hexagonal titanium diboride, P = 4.5 GPa by r2SCAN => out-of-plane (c-axis) ρλ product 27.45 10⁻¹⁶ Ω m²
NbGa3 (space group I4/mmm) by r2SCAN => out-of-plane (c-axis) ρλ product 42.47 10⁻¹⁶ Ω m²
cubic Ti3AlC (space group Pm-3m, #221), (001) in-plane biaxial strain of -0.75% by PBEsol => out-of-plane (c-axis) ρλ product 15.07 10⁻¹⁶ Ω m², energy difference ΔE with respect to the unstrained lattice 1.964 meV atom⁻¹, average of the two in-plane principal stresses (tension taken as positive) -3.024 GPa
tetragonal CaGaC (space group P4/nmm, #129) by PBEsol => out-of-plane (c-axis) ρλ product 43.33 10⁻¹⁶ Ω m²
hcp Re (space group P63/mmc), -2.4% biaxial strain in the (0001) plane by AM05 => out-of-plane (c-axis) ρλ product 4.054 10⁻¹⁶ Ω m², energy difference ΔE with respect to the unstrained lattice 47.50 meV atom⁻¹, average of the two in-plane principal stresses (tension taken as positive) -22.59 GPa
AlB2-type zirconium boride, P = 2.5 GPa by r2SCAN => out-of-plane (c-axis) ρλ product 23.96 10⁻¹⁶ Ω m²
tetragonal ditantalum silicide (Ta2Si) (space group I4/mcm, #140) by PBEsol => out-of-plane (c-axis) ρλ product 15.89 10⁻¹⁶ Ω m²
tetragonal Ti2Cd (space group I4/mmm, #139) by PBEsol => out-of-plane (c-axis) ρλ product 23.79 10⁻¹⁶ Ω m²
4H-metallic silver, relaxed from P63/mmc by PBEsol => out-of-plane (c-axis) ρλ product 8.850 10⁻¹⁶ Ω m², ΔE vs. FCC 2.98 meV atom⁻¹
beta-lithium aluminide, (001) in-plane biaxial strain of -2% by r2SCAN => out-of-plane (c-axis) ρλ product 33.54 10⁻¹⁶ Ω m², energy difference ΔE with respect to the unstrained lattice 3.339 meV atom⁻¹, average of the two in-plane principal stresses (tension taken as positive) -1.812 GPa
rutile rhodium(IV) oxide by PBEsol => out-of-plane (c-axis) ρλ product 11.98 10⁻¹⁶ Ω m²
tetragonal YLi2B2C (space group I4/mmm, #139) by PBEsol => out-of-plane (c-axis) ρλ product 33.40 10⁻¹⁶ Ω m²
alpha-Ta2C (space group P-3m1), -3.6% biaxial strain in the (0001) plane, other dimensions held by r2SCAN => out-of-plane (c-axis) ρλ product 19.75 10⁻¹⁶ Ω m², energy difference ΔE with respect to the unstrained lattice 81.80 meV atom⁻¹, average of the two in-plane principal stresses (tension taken as positive) -28.54 GPa
VTaSi2 (space group P-6m2) by PBEsol => out-of-plane (c-axis) ρλ product 10.05 10⁻¹⁶ Ω m²
ε-titanium(II) hydride (space group I4/mmm, #139) by LDA => out-of-plane (c-axis) ρλ product 14.38 10⁻¹⁶ Ω m²
MgAlSi (space group P4/nmm) by PBEsol => out-of-plane (c-axis) ρλ product 16.77 10⁻¹⁶ Ω m²